Computed values

According to r2SCAN+U, double perovskite MoCrCa$_2$O$_6$ has a stiffness coefficient c$_{11}$ of 285 GPa, a stiffness coefficient c$_{12}$ of 150 GPa, a stiffness coefficient c$_{13}$ of 111 GPa, a stiffness coefficient c$_{22}$ of 289 GPa, a stiffness coefficient c$_{23}$ of 107 GPa and a stiffness coefficient c$_{33}$ of 329 GPa.
According to r2SCAN+rVV10, AuBa$_2$P [Fm-3m] has a stiffness coefficient c$_{11}$ of 87.3 GPa, a stiffness coefficient c$_{12}$ of 22.2 GPa and a stiffness coefficient c$_{44}$ of 21.3 GPa.